Calculated properties

compound	symmetry	system	theory	result
GaPt<sub>2</sub>Sn(100) slab	P2<sub>1</sub>/m, No. 11	outermost layer 2 Pt, subsurface Sn	DFT (r2SCAN)	outer atoms move out from slab middle (Pt) -0.17 Å
BaYSn3	Cmcm	-	DFT (r2SCAN)	electrons per atom (filled shells, Sn 5p) 3.1; band centre from the Fermi level (filled shells, Sn 5p) -2.49 eV